{"compound": "ZrNbCN", "space_group": "P4/mmm", "method": "PET-OMAD-S (machine-learned potential)", "c44 [GPa]": 105.0, "ν_VRH": 0.260, "polycrystalline longitudinal sound velocity [km/s]": 7.727, "isotropic aggregate VS [km/s]": 4.401, "Debye temperature from elastic constants [K]": 646.3}
{"compound": "MgCd5Se2Te4", "space_group": "P3m1", "method": "PET-OMat-S (machine-learned potential)", "c44 [GPa]": 11.65, "ν_VRH": 0.340, "polycrystalline longitudinal sound velocity [km/s]": 3.262, "isotropic aggregate VS [km/s]": 1.608, "Debye temperature from elastic constants [K]": 166.2}
{"compound": "rhombohedral Br2 Cs1 I1", "space_group": "R-3m, rhombohedral", "method": "PET-OMAD-S+D3(BJ) (machine-learned potential)", "c44 [GPa]": 5.71, "ν_VRH": 0.286, "polycrystalline longitudinal sound velocity [km/s]": 2.231, "isotropic aggregate VS [km/s]": 1.221, "Debye temperature from elastic constants [K]": 123.8}
{"compound": "tetragonal As1 Cu1 Pd1", "space_group": "P4/nmm, tetragonal", "method": "PET-MAD-S 1.6 (machine-learned potential)", "remark": "doubtful: the cell is unstable against strain in DFT", "c44 [GPa]": 2.19, "ν_VRH": 0.448}
{"compound": "tetragonal Ag3 Al5 Ir1 Pt1", "space_group": "P4mm, tetragonal", "method": "MACE-MPA-0 (machine-learned potential)", "c44 [GPa]": 17.94, "ν_VRH": 0.381, "polycrystalline longitudinal sound velocity [km/s]": 3.927, "isotropic aggregate VS [km/s]": 1.720, "Debye temperature from elastic constants [K]": 231.3}
{"compound": "trigonal Ba1 Cr1 O6 P1", "space_group": "P312, trigonal", "system": "fixed BaMoPO6 cell", "method": "DFT (r2SCAN)", "c44 [GPa]": 35.88, "largest local spin magnetic moment μ_spin [Bohr magnetons]": 1.310, "ν_VRH": 0.272, "polycrystalline longitudinal sound velocity [km/s]": 5.969, "isotropic aggregate VS [km/s]": 3.343, "Debye temperature from elastic constants [K]": 463.2}
{"compound": "rhombohedral Cs3 K3 S2 Se3 Te1", "space_group": "R3, rhombohedral", "method": "DFT-PBEsol", "c44 [GPa]": 8.20, "largest normal-mode wavenumber at the simulation cell's Brillouin-zone center [1/cm]": 369.6, "ν_VRH": 0.298, "polycrystalline longitudinal sound velocity [km/s]": 2.694, "isotropic aggregate VS [km/s]": 1.446, "Debye temperature from elastic constants [K]": 142.4}
{"compound": "rhombohedral Hg1 Mg1 Mn2 Te4", "space_group": "R3m, rhombohedral", "method": "MACE-MPA-0 (machine-learned potential)", "remark": "not the ground state", "c44 [GPa]": 10.71, "ν_VRH": 0.348, "polycrystalline longitudinal sound velocity [km/s]": 3.360, "isotropic aggregate VS [km/s]": 1.621, "Debye temperature from elastic constants [K]": 166.8}